Computed values

BaAu₃Ge in I4mm, (112) facet by DFT (r2SCAN) (remark: on the Ge side of (112), O next to Ba and Ge, H to Ge) -> H₂O dissociated-state energy with the fragments next to each other (r2SCAN meta-GGA) -0.55 eV